Calculated properties

Compound; Space group; Theory; Result
RhNiFe2; I4/mmm; r²SCAN; "mean Bader charge (Fe) 0.52 e; mean Bader charge (Ni) -0.23 e; mean Bader charge (Rh) -0.81 e"
Zr2Co3Si4; Cmce; r²SCAN; "mean Bader charge (Zr) 1.56 e; mean Bader charge (Co) -0.74 e; mean Bader charge (Si) -0.23 e"
NaIrS2O8; C2/m; r²SCAN; "mean Bader charge (Na) 0.92 e; mean Bader charge (Ir) 1.65 e; mean Bader charge (S) 4.05 e; mean Bader charge (O) -1.33 e"
CeNaBrCl4; C2/m; r2SCAN+rVV10; "mean Bader charge (Na) 0.89 e; mean Bader charge (Ce) 2.17 e; mean Bader charge (Br) -0.51 e; mean Bader charge (Cl) -0.64 e"